Computed values

crystal  space group  method  remark  result
orthorhombic GeSc$_{2}$S$_{4}$  No. 69  PBEsol  doubtful: it relaxed to a cell whose proportions differ from the given one's by over 8%  unit cell volume (28 atoms) 544.4 Å³
TlNi15AlSi7O32  Cm  B3LYP  -  unit cell volume (Z = 2) 1099 Å³; volume per atom 9.810 Å³
L12 FeCu$_{3}$  -  PBEsol  not the ground state  unit cell volume (4 atoms) 45.99 Å³
tetrarooseveltite (bismuth orthoarsenate)  -  r2SCAN  -  unit cell volume (24 atoms) 303.8 Å³
rhombohedral RuCu$_{3}$Al$_{3}$  No. 160  PBEsol  -  unit cell volume (hexagonal axes, Z = 3) 278.6 Å³
KLiRbIrH6  F-43m  MS1  -  unit cell volume 575.9 Å³; number of formula units Z 4
Al2GaInN4  P-42m, tetragonal  PW91  -  unit cell volume 97.05 Å³; number of atoms in the cell 8
C3H7NNiO7  P212121  r²SCAN+U+rVV10  -  unit cell volume (76 atoms) 738.7 Å³
orthorhombic AlZr$_{3}$  No. 25  PBEsol  -  unit cell volume 82.79 Å³; number of atoms in the cell 4; volume per atom 20.70 Å³
Hf2SnC MAX phase  P63/mmc  r2SCAN  -  unit cell volume 138.6 Å³; number of formula units Z 2
hexagonal Zn$_{2}$SSe  No. 186  optB88-vdW  -  unit cell volume 177.4 Å³; number of formula units Z 2; volume per atom 22.17 Å³
kesterite-type copper zinc tin sulphide  -  WC  -  unit cell volume 317.9 Å³; number of formula units Z 2
monoclinic Ge$_{4}$STe$_{2}$Se  No. 6  rVV10  -  unit cell volume 215.7 Å³; number of atoms in the cell 8; volume per atom 26.96 Å³
orthorhombic Zr$_{3}$ZnP  No. 63  PBEsol  -  unit cell volume 383.7 Å³; number of formula units Z 4
hexagonal HfZrSnC  No. 186  rVV10  -  unit cell volume (8 atoms) 145.3 Å³; volume per atom 18.16 Å³
NbRu2Al  Fm-3m  PET-OMAD-S (machine-learned potential)  -  unit cell volume 229.6 Å³; number of atoms in the cell 16; volume per atom 14.35 Å³
L12 lanthanum tristannide  No. 221  AM05  -  unit cell volume (4 atoms) 108.0 Å³; volume per atom 27.01 Å³
cubic CoPd$_{7}$  No. 225  r2SCAN  -  unit cell volume 468.2 Å³; number of formula units Z 4
monoclinic antimony chloride oxide (SbOCl)  No. 12  r²SCAN+rVV10  -  unit cell volume (Z = 8) 522.2 Å³
rhombohedral In$_{2}$PCl  No. 160  PET-OMAD-S+D3(BJ) (machine-learned potential)  -  unit cell volume (hexagonal axes) 340.9 Å³; number of atoms in the cell 12
KTiF2Cl2  P4/mmm  SevenNet-0 (machine-learned potential)  -  unit cell volume 129.8 Å³; number of formula units Z 1; volume per atom 21.63 Å³
TbCd3  P63/mmc  r2SCAN  -  unit cell volume (Z = 2) 185.4 Å³; volume per atom 23.17 Å³
rhombohedral Ca$_{2}$Pt$_{3}$Rh  No. 166  PET-OMAD-S (machine-learned potential)  -  unit cell volume (hexagonal axes, Z = 3) 323.6 Å³
Hf3ZrN4  P63/mmc  PBEsol  -  unit cell volume 184.2 Å³; number of formula units Z 2